Computed values

orthorhombic VNi (Pmma, orthorhombic) by r2SCAN+rVV10 => unit cell volume 137.9 Å³, number of atoms in the cell 12
orthorhombic LiAgS2 (Pnnm, orthorhombic) by LDA => unit cell volume (Z = 2) 137.2 Å³, volume per atom 17.16 Å³
WC-type ReC by r2SCAN => unit cell volume (Z = 1) 19.96 Å³, volume per atom 9.980 Å³
tetragonal InNbO4 (I-4m2, tetragonal) by r2SCAN => unit cell volume (Z = 2) 167.5 Å³, volume per atom 13.95 Å³
V3MoO8 (Immm) by LDA (remark: doubtful) => unit cell volume 232.5 Å³, number of atoms in the cell 24
monoclinic ScYAl2N4 (P2/m, monoclinic) by r2SCAN => unit cell volume 85.18 Å³, number of formula units Z 1
cubic BaMgIn2 (Fm-3m, cubic) by HSE06 => unit cell volume (16 atoms) 481.8 Å³
orthorhombic YRuGa2 (Pnma, orthorhombic) by r2SCAN => unit cell volume 296.0 Å³, number of atoms in the cell 16
BaCuZn2 (Cmcm) by r2SCAN => unit cell volume (16 atoms) 363.6 Å³
monoclinic BeCdSn2SbAs3 (Cm, monoclinic) by r2SCAN => unit cell volume (16 atoms) 424.1 Å³
tetragonal Nb2Co (I4/mcm, tetragonal) by PET-OMat-S (machine-learned potential) => unit cell volume 188.3 Å³, number of atoms in the cell 12
rhombohedral LuScC3N6 (R3, rhombohedral) by r2SCAN => unit cell volume (hexagonal axes) 474.1 Å³, number of formula units Z 3, volume per atom 14.37 Å³
In4GaAlP6 (Cm) by r2SCAN => unit cell volume (24 atoms) 571.6 Å³, volume per atom 23.82 Å³
monoclinic Hf3TiSSe7 (Cm, monoclinic) by MACE-MPA-0+D3(BJ) (machine-learned potential) => unit cell volume 545.9 Å³, number of formula units Z 2, volume per atom 22.75 Å³
trigonal Ga2NP (P3m1, trigonal) by PET-OMat-S (machine-learned potential) => unit cell volume (Z = 1) 64.49 Å³, volume per atom 16.12 Å³
fcc Cu by PET-OMat-S (machine-learned potential) => unit cell volume (4 atoms) 47.13 Å³
tetragonal TlInAs2 (P4/mmm, tetragonal) by SevenNet-l3i5 (machine-learned potential) => unit cell volume 102.3 Å³, number of formula units Z 1, volume per atom 25.57 Å³
rhombohedral B13P2 (R-3m, rhombohedral) by PET-MAD-S 1.6 (machine-learned potential) => unit cell volume (hexagonal axes) 404.4 Å³, number of formula units Z 3, volume per atom 8.988 Å³
orthorhombic IrInSn (Fddd, orthorhombic) by r2SCAN => unit cell volume 962.9 Å³, number of formula units Z 16
tetragonal KCuO (I4/mmm, tetragonal) by r2SCAN+rVV10 => unit cell volume (24 atoms) 458.9 Å³, volume per atom 19.12 Å³
LiFeO2 (P63mc) by HSE06 => unit cell volume 152.0 Å³, number of atoms in the cell 16, volume per atom 9.500 Å³
cubic BaCaHfTiO6 (F-43m, cubic) by PBE => unit cell volume 534.1 Å³, number of atoms in the cell 40
cubic ScAgCuZn (F-43m, cubic) by rMS-RPBEl => unit cell volume (Z = 4) 260.1 Å³
tetragonal Co2GeSi (P4/mmm, tetragonal) by PBE => unit cell volume (4 atoms) 47.05 Å³, volume per atom 11.76 Å³